Simulation summary

When Al3 Hf2 Ru1 (space group P63/mmc, no. 194) (+3.6% uniaxial strain along [11-20]) is calculated with DFT (PBEsol), the DOS near EF (about ±0.4 eV) is 0.772 states/eV per atom, the energy relative to the unstrained structure is 12.43 meV/atom and the stress along the uniaxial loading direction (positive for tension) is 6.629 GPa. We ran HSE06+D3(BJ) on Mo3 Nb1 S7 Se1 (space group Cm, no. 8) and found that its DOS near EF (about ±0.4 eV) is 0.212 states/eV per atom. When Ta_Zr⁰ in N4 Ta2 Zr1 (space group Cmcm, no. 63) (42-atom cell) is calculated with r2SCAN meta-GGA, the DOS near EF (about ±0.4 eV) is 0.297 states/eV per atom. We ran DFT (PBEsol) on Ta substituting for Nb (site 3 of 3) in Nb3Si5C8 (space group P3m1) (16.7% Ta) and found that its DOS near EF (about ±0.4 eV) is 0.345 states/eV per atom. When Bi3 Fe2 O9 Ru1 (space group C2/m, no. 12) is calculated with BLYP, the DOS near EF (about ±0.4 eV) is 0.643 states/eV per atom, the electron spin polarization in an energy window around EF is -31.64 % and the largest on-site spin moment is 3.316 Bohr magnetons. When Hg_Al (next to 4 Cu) in Al5 Co1 Cu3 (space group C2, no. 5) (1 in 20) is calculated with DFT (PBEsol), the DOS near EF (about ±0.4 eV) is 0.569 states/eV per atom, the electron spin polarization in an energy window around EF is -32.11 %, the net spin magnetic moment per cell is 3.666 Bohr magnetons and the largest on-site spin moment is 1.015 Bohr magnetons. We ran HLE17 on Mo1 N6 Nb5 (space group P-6m2, no. 187) and found that its DOS near EF (about ±0.4 eV) is 0.319 states/eV per atom. When Y_In (site 1 of 2) in super-Cmcm InSb (1 in 12) is calculated with r2SCAN meta-GGA, the DOS near EF (about ±0.4 eV) is 0.341 states/eV per atom. When La_Mg⁰ in La2 Mg1 O1 Y1 (space group P4/mmm, no. 123) (40-atom cell) is calculated with DFT-LDA, the DOS near EF (about ±0.4 eV) is 0.827 states/eV per atom. We ran DFT (PBEsol) on Ir_Pd in L12 PdCu3 (space group Pm-3m, no. 221) (1 in 8) and found that its DOS near EF (about ±0.4 eV) is 0.490 states/eV per atom. When Cr_Al in B2 IrAl (space group Pm-3m, no. 221) (1 in 16) is calculated with HSE06 hybrid DFT, the DOS near EF (about ±0.4 eV) is 0.155 states/eV per atom, the electron spin polarization in an energy window around EF is 42.30 %, the net spin magnetic moment per cell is 4.51 Bohr magnetons and the largest on-site spin moment is 3.590 Bohr magnetons. When F substituting for S in Hf2S (space group P63/mmc) (1 in 8) is calculated with r2SCAN+SOC, the DOS near EF (about ±0.4 eV) is 0.525 states/eV per atom. When CoNi5Ge2 (space group Pbam) is calculated with HSE06 hybrid DFT, the DOS near EF (about ±0.4 eV) is 0.258 states/eV per atom, the electron spin polarization in an energy window around EF is 31.53 % and the largest on-site spin moment is 1.572 Bohr magnetons. When Al substituting for Mg in MgTiTa (space group P4/nmm) (5.56% Al) is calculated with HSE06 hybrid DFT, the DOS near EF (about ±0.4 eV) is 0.639 states/eV per atom. We ran DFT-LDA on Y2Pt4InGa3 (space group P-4m2) and found that its DOS near EF (about ±0.4 eV) is 0.515 states/eV per atom. When Al_Ni⁰ in Al2 Ni2 Zn1 (space group P4/mbm, no. 127) (30-atom cell) is calculated with HSE06 hybrid DFT, the DOS near EF (about ±0.4 eV) is 0.186 states/eV per atom.